Compound  Space group  Functional  Result
YTiN2  R-3m, no. 166  r2SCAN-L  conventional cell volume (hexagonal axes) 140.9 Å³; number of formula units Z 3
Ti2TaSn  Cmcm, no. 63  DFT (r2SCAN)  conventional cell volume 286.2 Å³; number of formula units Z 4; volume per atom 17.89 Å³
ordered Zn2Sn0.5Si0.5O4  F-43m, no. 216  rigid-ion Morse (force field)  conventional cell volume 586.5 Å³; number of atoms in the cell 56
TaMo2S5Te  P3m1, no. 156  vdW-DF2  conventional cell volume 196.6 Å³; number of atoms in the cell 9
ferroelectric LiNbO3  R3c, no. 161  DFT (PBE)  conventional cell volume (hexagonal axes) 326.9 Å³; number of atoms in the cell 30; volume per atom 10.90 Å³
B2 WMo  Pm-3m  DFT (r2SCAN)  conventional cell volume (2 atoms) 31.64 Å³
AsI3  C2/c  r2SCAN+D4  conventional cell volume 1278 Å³; number of formula units Z 8
NiGe  F-43m, no. 216  DFT (PBEsol)  conventional cell volume 144.1 Å³; number of formula units Z 4
Zr4Pd3Pt  Pm, no. 6  DFT (r2SCAN)  conventional cell volume 152.2 Å³; number of formula units Z 1; volume per atom 19.03 Å³
SrPtGe2  R-3m  BEEF-vdW  conventional cell volume (hexagonal axes) 271.7 Å³; number of atoms in the cell 12
Ca(ClO4)2  C2/m, no. 12  DFT (r2SCAN)  conventional cell volume 332.2 Å³; number of formula units Z 2; volume per atom 15.10 Å³
SrHf2CoP4  R3m, no. 160  DFT (r2SCAN)  conventional cell volume (hexagonal axes) 923.5 Å³; number of formula units Z 6; volume per atom 19.24 Å³
Li2MgGe5  I-42d, no. 122  DFT (r2SCAN)  conventional cell volume 665.3 Å³; number of atoms in the cell 32
ordered Cs0.5Rb0.25K0.25F  P2/m, no. 10  PET-MAD-S 1.6+D3(BJ) (machine-learned potential)  conventional cell volume (8 atoms) 186.2 Å³; volume per atom 23.28 Å³
VMo2O6  P42/mnm, no. 136  r2SCAN+U  conventional cell volume 197.5 Å³; number of formula units Z 2
Ba6ZrO8  Fm-3m, no. 225  r2SCAN+rVV10  conventional cell volume (Z = 4) 1235 Å³